TaYN2O (P4mm) / GGA-PBEsol (remark: doubtful: it relaxed to a cell whose proportions differ from the given one's by over 8%) / unit cell volume: 66.29 Å³ / number of atoms in the cell: 5
YSF (P6_3/mmc) / r2SCAN+rVV10 / cell volume (12 atoms): 234.8 Å³
full-Heusler AlFe2Ta (Fm-3m) / LDA / cell volume (16 atoms): 195.6 Å³
Pt2Ni3Ru (Amm2) / SevenNet-0 (machine-learned potential) / unit-cell volume (Z = 2): 159.0 Å³ / volume per atom: 13.25 Å³
δ-TiCu (P4/mmm) / GGA-PBEsol / unit cell volume (Z = 1): 27.36 Å³ / volume per atom: 13.68 Å³
W2Ta (P6_3/mmc) / r²SCAN / unit cell volume: 207.9 Å³ / number of atoms in the cell: 12
CuZnGaSe3 (Cm) / r²SCAN / cell volume (Z = 4): 534.4 Å³
CdI2-type MgI2 / LDA / unit cell volume (Z = 1): 94.36 Å³
Na2NiZrP4O14 (P1) / r2SCAN+U / cell volume V: 264.2 Å³ / number of formula units Z: 1 / volume per atom: 12.01 Å³
ZnSm2Si (P4/mmm) / r²SCAN / unit cell volume (4 atoms): 97.92 Å³ / volume per atom: 24.48 Å³
AlPt2Mg (P4/mmm) / MS0 / conventional cell volume: 58.79 Å³ / number of atoms in the cell: 4 / volume per atom: 14.70 Å³
WS4 (P4/mcc) / r2SCAN+rVV10 / unit-cell volume (10 atoms): 181.5 Å³ / volume per atom: 18.15 Å³
beta-Cr2N / GGA-PBEsol / conventional cell volume: 84.11 Å³ / number of formula units Z: 3 / volume per atom: 9.345 Å³
zircon-type VLuO4 / r2SCANh / unit cell volume: 304.8 Å³ / number of formula units Z: 4
NaAgF4 (I4/mcm) / r²SCAN / cell volume: 316.0 Å³ / number of atoms in the cell: 24
CoPtFe6 (P4/mmm) / GGA-PBEsol / volume of the conventional unit cell: 94.22 Å³ / number of atoms in the cell: 8 / volume per atom: 11.78 Å³